Simulation summary

Mo2MnO4 (Fd-3m) was studied in r2SCAN+U+rVV10, where its unit cell volume equals 697.2 Å³ and its number of formula units Z equals 8.

Within DFT (PBEsol), ordered Al0.5Ga0.5As (Cc) is found to have a unit cell volume (32 atoms) of 735.7 Å³ and a volume per atom of 22.99 Å³.

Within PET-OMat-S (machine-learned potential), NbHf2Sb (P4/mmm) is found to have a volume of the unit cell of 83.48 Å³, a number of formula units Z of 1 and a volume per atom of 20.87 Å³.

Within r2SCAN meta-GGA, HfSc2Mg (P4/mmm) is found to have a volume of the unit cell of 93.72 Å³ and a number of formula units Z of 1.

ScLuLa2O6 (P21/c) was studied in DFT (PBEsol), where its conventional cell volume (20 atoms) equals 274.3 Å³.

Within rVV10, TiAlI6 (R3) is found to have a volume of the unit cell (hexagonal axes) of 858.8 Å³ and a number of formula units Z of 3.

stannite-type CdCu2SiTe4 was studied in r2SCAN meta-GGA, where its volume of the conventional unit cell equals 448.0 Å³ and its number of formula units Z equals 2.

Within r2SCAN+rVV10, TlGeAsO6 (P312) is found to have a cell volume V of 98.82 Å³ and a number of atoms in the cell of 9.

Pb4SrBaTe6 (C2/m) was studied in DFT (PBEsol), where its unit cell volume equals 848.7 Å³, its number of formula units Z equals 2 and its volume per atom equals 35.36 Å³.

CuW2Ta2 (I4/mmm) was studied in MS-B86bl, where its volume of the conventional unit cell equals 157.9 Å³ and its number of atoms in the cell equals 10.

Within vdW-DF-cx, SmSI (R-3m) is found to have a conventional cell volume (hexagonal axes) of 579.1 Å³ and a number of formula units Z of 6.

Within DFT-LDA, AlGa2P3 (P3m1) is found to have a cell volume V of 236.9 Å³ and a number of formula units Z of 2.